{"compound": "monoclinic MoNOF7", "space_group": "Cm, no. 8", "method": "BSE on r2SCAN", "linear dichroism of the N K edge [Mb]": 24.15, "depth of the N K edge's first peak under the conduction band by the Bethe-Salpeter equation [eV]": 7.2}